Simulation summary

Formula  Space group  System  Theory  Remark  Result
Ra4SrO5  I4/m  -  SOGGA  -  direction-averaged hole mass m_h (harmonic mean) 0.908 m_0
MgZnSeTe  No. 9  -  GGA-PBEsol  -  direction-averaged hole mass m_h (harmonic mean) 0.342 m_0
BaLi2GeSSe3  No. 1  -  r²SCAN  -  direction-averaged hole mass m_h (harmonic mean) 0.824 m_0
AgAlGeS4  No. 82  -  WC  -  direction-averaged hole mass m_h (harmonic mean) 1.333 m_0
Cu4I3Cl  P-43m  -1.5% biaxial strain in the (001) plane  r²SCAN  -  direction-averaged hole mass m_h (harmonic mean) 0.576 m_0; strain energy 1.953 meV/atom; mean biaxial stress (tension positive) -0.623 GPa
CsBrF2  No. 58  -  r²SCAN  -  direction-averaged hole mass m_h (harmonic mean) 3.096 m_0; largest normal-mode wavenumber at the simulation cell's Brillouin-zone center 449.1 cm-1
molybdenum ditelluride  No. 187  freestanding sheet, 2 layers  DFT-LDA  doubtful  direction-averaged hole mass m_h (harmonic mean) 6.061 m_0
Pb5MgSe6  C2/m  -  r²SCAN  doubtful  direction-averaged hole mass m_h (harmonic mean) 0.332 m_0
zinc gallium selenide  No. 111  -  r²SCAN  doubtful  direction-averaged hole mass m_h (harmonic mean) 0.392 m_0
Al4BNP4  R3m  -  GGA-PBEsol  -  direction-averaged hole mass m_h (harmonic mean) 0.391 m_0
C16H11N3  No. 2  at 2 GPa  HLE16  -  direction-averaged hole mass m_h (harmonic mean) 2.786 m_0
C6H16I2N2Pd  No. 15  at 3 GPa  rVV10  doubtful  direction-averaged hole mass m_h (harmonic mean) 1.663 m_0